Computed values

scacchite (MnCl2) [R-3m] by rev-vdW-DF2 (remark: not the ground state) -> unit cell volume (hexagonal axes, Z = 3) 201.8 Å³
Cu2TlAs [I-42d, #122] by r2SCAN+rVV10 -> volume of the conventional unit cell 335.0 Å³, number of atoms in the cell 16
Hg3ZnSe2Te2 [Pmm2, #25] by r2SCAN+SOC -> unit-cell volume (8 atoms) 242.7 Å³
PbNiF6 [R-3, #148] by r²SCAN -> volume of the unit cell (hexagonal axes) 320.4 Å³, number of formula units Z 3
K2CdCl4 [C2/m, #12] by GGA-PBEsol -> unit-cell volume 373.2 Å³, number of formula units Z 2
CSiO4 [F-43m] by GGA-PBE -> unit-cell volume 325.6 Å³, number of atoms in the cell 24
Sc2SbS [R-3m] by optB88-vdW -> unit cell volume (hexagonal axes) 258.0 Å³, number of formula units Z 3
BiIn2IrO8 [Cmmm, #65] by r²SCAN -> cell volume (Z = 2) 304.1 Å³